First-principles data

SevenNet-l3i5 (machine-learned potential) run on ZnMg3S4 (P4/mmm, no. 123) finished: volume of the unit cell = 141.2 Å³, number of formula units Z = 1